With DFT-PBEsol, we obtain for rhombohedral ordered Ga$_{0.25}$Sc$_{0.75}$N (R$\bar{3}$m) (remark: without LO-TO splitting) a highest optical phonon frequency at Γ of 660 cm^-1. Calculations on B2 RhAl (Pm$\bar{3}$m) with DFT-r2SCAN (remark: without LO-TO splitting) yield a highest optical phonon frequency at Γ of 293 cm^-1. With DFT-PBEsol, we obtain for Na4Ti3OsO12 (Pc) (remark: without LO-TO splitting) a highest optical phonon frequency at Γ of 873 cm^-1. Calculations on L12 Ni3Ge (Pm-3m) (at 12 GPa) with SevenNet-0 (machine-learned potential) (remark: without LO-TO splitting) yield a highest optical phonon frequency at Γ of 270 cm^-1. Calculations on NaCl-type ScSb (+1% biaxial strain in the (110) plane, other dimensions held) with DFT-PBEsol (remark: without LO-TO splitting) yield a highest optical phonon frequency at Γ of 216 cm^-1. With PET-OMAD-S (machine-learned potential), we obtain for trigonal MgZn$_{2}$S$_{2}$Se (P3m1) (remark: without LO-TO splitting) a highest optical phonon frequency at Γ of 373 cm^-1. Calculations on rock-salt YSb (Fm$\bar{3}$m) with DFT-PBEsol (remark: without LO-TO splitting) yield a highest optical phonon frequency at Γ of 169 cm^-1. With DFT-PBE, we obtain for B1 ZrC (at 4 GPa) (remark: without LO-TO splitting) a highest optical phonon frequency at Γ of 434 cm^-1. As measured, ZrC (Fm-3m) at ambient pressure has a zone-centre TO phonon of 13 THz (zone-centre optical mode, TO and LO not distinguished).